According to RPBE, CoNi$_{8}$(0001) (P-3m1, No. 164) (slab: large) has a DFT (RPBE) adsorption energy for H* of -0.39 eV, a DFT (RPBE) adsorption energy for O* of 0.32 eV and a hydrogen adsorption energy minus oxygen adsorption energy calculated with the RPBE functional of -0.70 eV.